## Ti6In2O (P4/mmm)
MACE-MPA-0 (machine-learned potential) results
remark: without LO-TO splitting
highest-frequency Γ mode without LO–TO splitting: 408 1/cm

## defect chalcopyrite ZnAl₂Se₄, antisite Al on the Zn sublattice (Al_Zn)
DFT-HSE06 results
(1+/1−) level relative to the valence band maximum: 3.13 eV
(1+/1−) level's depth below the conduction band minimum: 0.17 eV

## Ca4Y2GeSe5 (C2/m)
DFT-r2SCAN results
E_f: -2.01 eV per atom

## M'-LuTaO₄ (P2/c)
DFT-HSE06 results
Im(ñ) at 589 nm: 0.000

## Fe₂VO₄ (C2/m)
r2SCAN+U results
E_f: -1.94 eV per atom

## Hg₅SeTe₄ (I-4)
Stillinger-Weber (force field) results
G_VRH: 15.11 GPa
Young's modulus (Voigt–Reuss–Hill average): 40.68 GPa
elastic stiffness c11: 61.58 GPa
elastic stiffness c12: 33.86 GPa
elastic stiffness c13: 36.45 GPa
elastic stiffness c33: 59.05 GPa

## CoSi (110) (P2₁3) on PbTi₃O₇ (100) (P2₁/m)
r2SCAN+rVV10 results
shortest nearest-neighbour distance across the interface: 1.67 Å
interface dipole potential: 1.71 eV

## NiAl₆Ge₂ (P-62m)
DFT-r2SCAN results
Ni 3d projected DOS at the Fermi level (states/eV per Ni atom): 0.35
Al 3p projected DOS at the Fermi level (states/eV per Al atom): 0.23
Ge 4s projected DOS at the Fermi level (states/eV per Ge atom): 0.10
Ge 4p projected DOS at the Fermi level (states/eV per Ge atom): 0.21

## BaCoN₃ (C2/m)
DFT-r2SCAN results
mean atomic volume: 18.8 Å^3/atom

## Rb2Pt(H2O2)(CN)4 (C2/c)
r2SCAN shifted to the HSE06 gap results
calculated excess of the optical onset over the energy gap: 0.00 eV
direct absorption edge (α = 10 μm⁻¹): 2.61 eV
direct optical absorption coefficient α at λ = 589 nm: 0.00 per μm
photovoltaic efficiency limit of a 0.5 μm film from direct optical transitions: 10.7 %

## KZnBr₃·2H₂O (P2₁/c)
DFT-r2SCAN results
electron effective mass m_n* (density of states): 0.40 mₑ
effective density of states for electrons at room temperature: 6.3e+18 per cm³
energy difference between the first and second conduction bands: 0.83 eV
hole mass: 6.0 mₑ
density of states effective mass of holes: 5.9 mₑ
N_v at room temperature: 3.6e+20 per cm³

## Ga₂Te₅ (I4/m)
r2SCAN+rVV10 results
elastic constant C11: 50.1 GPa
elastic constant C12: 1.5 GPa
elastic constant C13: 11.0 GPa
elastic constant C33: 71.2 GPa
elastic constant C44: 19.1 GPa
elastic constant C66: 19.9 GPa

## BaPdPtGa₃ (Cmcm)
DFT-r2SCAN results
D(E_F): 0.43 per eV per atom

## MnAlGe (Pnma), absolute temperature 600 K
DFT-r2SCAN results
third-order force as a percentage of the second-order force for classical thermal displacements: 27
4ph percentage of the scattering rate of heat-carrying modes: 10
tunnelling contribution as a percentage of thermal conductivity: 17

## Y2CuAl (Amm2)
DFT-r2SCAN results
D(E_F): 0.87 per eV per atom

## SrCrO4 (P21/c), electrons
HSE06 + SOC results
remark: The electrons are so heavy that they may hop rather than move in bands, which the calculation assumes
maximum PF/τ at room temperature: 15 ×10¹⁰ W/(m K² s)
maximum PF/τ at 600 K: 15 ×10¹⁰ W/(m K² s)
maximum PF/τ at 900 K: 13 ×10¹⁰ W/(m K² s)

## Sr₂Hf₃O₈ (C2/m), substitutional Li impurity at the Sr site (Li_Sr), defect formation energy minimized over growth conditions
r2SCAN with HSE06 band edges results
defect formation enthalpy with the Fermi energy at midgap: 0.47 eV

## SrCaAl4O8 (P21), (110) surface
DFT-r2SCAN results
surface energy γ: 1.45 J/m^2

## YIrSi (Pnma)
DFT-r2SCAN results
Y 4d PDOS per atom integrated over occupied states: 2.2
occupied Y 4d band centre relative to E_F: -2.81 eV
Ir 5d PDOS per atom integrated over occupied states: 8.0
occupied Ir 5d band centre relative to E_F: -3.18 eV
Si 3p PDOS per atom integrated over occupied states: 2.9
occupied Si 3p band centre relative to E_F: -3.68 eV

## ScPt₃ (110) (Pm-3m) on CrN (100) (Fm-3m)
r2SCAN+rVV10 results
remark: this method failed a lab check: work of separation
work of separation: 2.83 J/m^2

## NaTl₂US₄ (P2/m)
r2SCAN+rVV10 results
spacing between the uppermost valence band and the next one of like spin: 0.13 eV

## amorphous tungsten-tantalum-boron-nitrogen (53 at.% W, 5 at.% Ta, 37 at.% B and 5 at.% N)
DFT-r2SCAN results
remark: a learned potential made the glass; not converged
thermopower at room temperature: -3.3 uV/K

## KMnPuBr6 (P-31c)
r2SCAN+U+rVV10 results
net magnetization: 0.00 μB/atom

## ZrNbPd (P4/nmm)
DFT-r2SCAN results
Zr 4d PDOS per atom integrated over occupied states: 2.9
occupied Zr 4d band centre relative to E_F: -2.05 eV
Nb 4d PDOS per atom integrated over occupied states: 4.3
occupied Nb 4d band centre relative to E_F: -1.60 eV
Pd 4d PDOS per atom integrated over occupied states: 9.2
occupied Pd 4d band centre relative to E_F: -3.37 eV

## ErVB₄ (Pbam)
DFT-r2SCAN results
mean interband ε″ (800–2500 nm): 27

## BaNi₂Sb₂ (P2₁/m)
DFT-r2SCAN results
E_f: -0.56 eV per atom

## EuTaO₄ (P2/c)
DFT-r2SCAN results
specific heat at constant volume at 298 K: 0.290 J g⁻¹ K⁻¹

## Pd3Te4 (R-3m)
r2SCAN+rVV10 results
E_f: -0.33 eV per atom

## NbGeSb (P4/nmm)
DFT-r2SCAN results
elastic constant C11: 233 GPa
elastic constant C12: 78.9 GPa
elastic constant C13: 72.7 GPa
elastic constant C33: 275 GPa
elastic constant C44: 88.2 GPa
elastic constant C66: 116 GPa

## TeOF₂ (Pnna)
r2SCAN+rVV10 results
hull distance: 115 meV atom⁻¹
E_coh per atom: 3.53 eV per atom
ρ: 4.42 g/cm³
ΔH_f (incl. SOC): -1.735 eV per atom

## CaEuAl₃O₇ (P2₁)
DFT-r2SCAN results
saturation magnetic polarisation J_s: 0.46 T

## YMg11Pd (C2/m)
DFT-r2SCAN results
nearest-neighbour bond length d(Mg–Pd): 2.80 Å
minimum Mg–Mg interatomic distance: 2.84 Å
nearest-neighbour bond length d(Y–Mg): 3.51 Å